According to r²SCAN+rVV10, LiMn3Se2S4 in P-3m1 has a volume of the conventional unit cell (Z = 1) of 180.0 Å³. According to GGA-PBE, BeZnS2 in I-42d has a unit cell volume of 273.6 Å³ and a number of formula units Z of 4. According to GGA-PBEsol, Rb2DyCuSe3 in R-3m has a unit cell volume (hexagonal axes) of 1163 Å³, a number of atoms in the cell of 42 and a volume per atom of 27.68 Å³. At the r²SCAN level, CaLaAl4 in F-43m shows a volume of the unit cell (24 atoms) of 524.6 Å³ and a volume per atom of 21.86 Å³. At the GGA-PBEsol level, Sc3Ni2Ag3 in P-62m shows a cell volume V (8 atoms) of 134.5 Å³. At the r²SCAN level, LiBaBO3 in P2_1/c shows a unit cell volume of 302.4 Å³ and a number of formula units Z of 4. At the GGA-PBE level, ZnSb2 in Pa-3 shows a conventional cell volume of 305.5 Å³ and a number of atoms in the cell of 12. According to GGA-PBEsol, Li2HgSiSe4 in I-42m has a cell volume V (Z = 2) of 376.1 Å³ and a volume per atom of 23.51 Å³.